Simulation summary

Task: estimate the hybrid DFT (HSE06) result for a thin (11$\bar{2}$0)-oriented layer of NiPd (approximately 8 Å thick, with Ru on the outermost Pd sites).
Answer: calculated electronic band gap 0.00 eV

Task: estimate the DFT (r2SCAN) result for MnFe (P-3m1).
Answer: L* value 80, a* (CIELAB colour) 1, CIE 1976 b* coordinate 2 and C*$_{ab}$ 2

Task: estimate the optB86b-vdW result for LiAlNb2Se4Cl3 (R3).
Answer: V/N 25.3 Å^3/atom

Task: estimate the hybrid DFT (HSE06) result for a vacant O site in Bi$_6$SeO$_{12}$ (R$\bar{3}$) (18f site at (0.04, 0.16, 0.89)) (remark: further charges may be stable).
Answer: (2+/0) thermodynamic transition level above the valence band edge 1.26 eV and (2+/0) thermodynamic transition level below the conduction band edge 1.77 eV

Q: What does DFT (r2SCAN) give for Zn$_9$Sc$_2$La (R$\bar{3}$m)?
A: The Re ε$_r$ at 633 nm wavelength is -4.9 and the imaginary dielectric function ε$_2$(633 nm) is 18.

Task: estimate the r2SCAN+rVV10 result for C$_5$H$_6$N$_2$O$_4$ (C2/c).
Answer: C$_{44}$ 3.3 GPa, C$_{55}$ 6.5 GPa, C$_{66}$ 7.4 GPa, C$_{15}$ 0.4 GPa, C$_{25}$ -2.5 GPa and C$_{35}$ -0.8 GPa

Task: estimate the r2SCAN with HSE06 band edges result for Sc3Si5 on AlGaSb2(110) (remark: this method failed a lab check: a barrier's change between two contacts on one III–V crystal; this method failed a lab check: a barrier's change between two nitrides or other such compounds on Si or Ge).
Answer: E$_c$ − E$_F$ at the interface 0.39 eV and E$_F$ − E$_v$ at the interface 0.46 eV

Q: What does DFT (PBEsol) give for VZr$_3$CN$_3$ (P4/mmm) (remark: not the ground state)?
A: The speed of sound (shear waves, polycrystal) is 4.969 km s⁻¹ and the Debye temperature derived from elastic moduli is 729.8 K.

Q: What does DFT (r2SCAN) give for Ga$_2$Mg$_2$O$_5$ (Pbcm)?
A: The net spin moment is 0.00 μB per atom.

Q: What does LAK give for V$_2$Ba$_2$Te$_2$O$_{11}$ (P2$_1$/m)?
A: The ΔH$_f$ is -2.40 eV per atom.

Q: What does DFT (r2SCAN) give for scheelite-type NdAsO$_4$ (remark: without LO-TO splitting)?
A: The ω$_{max}$(Γ) is 833 1/cm.

Task: estimate the rev-vdW-DF2 result for an isolated sheet of Hf$_2$S$_3$Se (P$\bar{3}$m1) (1-layer-thick film).
Answer: surface ionisation energy 6.27 eV

Task: estimate the hybrid DFT (HSE06) result for a (100)-oriented BiMg$_8$ surface (I4/mmm) (d$_{slab}$ = 19.4 Å) (remark: doubtful).
Answer: average DOS within approximately ±0.2 eV of the Fermi level 0.341 states/eV per atom

Q: What does DD-r2SCANH with spin-orbit coupling give for NbCuK$_2$S$_4$ (Fddd) (lattice parameters and atomic positions from r2SCAN+rVV10)?
A: The calculated electronic band gap is 3.73 eV.

Task: estimate the r2SCAN and r2SCAN+rVV10 result for Bi$_2$GeS$_4$ (Pnma).
Answer: frequency of the highest polar LO mode 315 1/cm

Task: estimate the DFT (r2SCAN) result for Al$_2$GaZnCu$_5$ (Cmc2$_1$).
Answer: d$_{NN}$(Cu–Cu) 2.37 Å, shortest Cu–Ga distance 2.41 Å, shortest Cu–Al distance 2.42 Å and shortest Cu–Zn distance 2.42 Å

Q: What does r2SCAN with HSE06 band edges give for a H interstitial in kesterite-type SnZnCu$_2$Se$_4$ (growth conditions giving the lowest defect formation energy)?
A: The defect formation energy at mid-gap is 1.55 eV.

Q: What does DFT (r2SCAN) give for CdPd2(PO4)2 (Fddd)?
A: The EFG V$_{zz}$ (Cd) is 7.01 ×10²¹ V/m², the asymmetry parameter η of the Cd EFG tensor is 0.67, the EFG V$_{zz}$ (P) is 0.98 ×10²¹ V/m² and the asymmetry parameter η of the P EFG tensor is 0.24.

Q: What does DFT (r2SCAN) give for Pd$_4$HfScSi$_2$ (Amm2)?
A: The worst-axis ρ$_{0λ}$ is 50.9 ×10⁻¹⁶ Ω m².

Q: What does HISS give for MgAg2Sn (P4/mmm)?
A: The lowest optical-branch frequency at the BZ center (negative for an imaginary mode) is 75.06 1/cm.

Task: estimate the DFT (r2SCAN) result for PdCoLaSi$_2$ (I$\bar{4}$m2).
Answer: worst-axis ρ$_{0λ}$ 26.6 ×10⁻¹⁶ Ω m²

Q: What does r2SCAN shifted to the HSE06 gap give for LuSF (R$\bar{3}$m)?
A: The direct optical absorption onset E$_{onset}$ at 1 μm⁻¹ is 4.32 eV, the calculated blueshift of the absorption onset from the bandgap is 0.94 eV, the direct optical absorption onset E$_{onset}$ at 10 μm⁻¹ is 4.44 eV, the absorption coefficient at 589 nm from direct transitions is 0.00 per μm and the η$_{max}$ of an ideal 0.5 μm thick solar cell (direct transitions only) is 0.0 %.

Task: estimate the SOGGA result for a thin (11$\bar{2}$0)-oriented layer of VTi$_2$WC$_4$ (approximately 8 Å thick, with Nb on the outermost Ti sites).
Answer: work function Φ 4.16 eV

Q: What does DFT (r2SCAN) give for AuPt$_2$Ca$_6$ (Immm)?
A: The g(E$_F$) is 0.35 per eV per atom.